DFT results

Q: What does DFT-HSE06 give for MnPa2S6 [Pnnm]?
A: The computed band-gap energy is 1.96 eV.

Task: estimate the DFT-r2SCAN result for Zn₁₂La₂Ba₂Na [I4/mmm].
Answer: computed band-gap energy 0.00 eV